Compound	Space group	Theory	Remark	Result
Na5CoO4	C2, monoclinic	DFT-r2SCAN	-	theoretical density 2.92 g/cm³; energy relative to the most stable decomposition products 48 meV per atom; atomisation energy per atom 3.55 eV/atom
MoAl3	Pm-3m, cubic	DFT-r2SCAN	doubtful: the cell is unstable against strain in DFT	GH 67.24 GPa; VRH Young's modulus 172.9 GPa; elastic constant C11 181.0 GPa; elastic constant C12 110.9 GPa; elastic constant C44 103.8 GPa; Poisson's ratio from the Hill-averaged bulk and shear moduli 0.285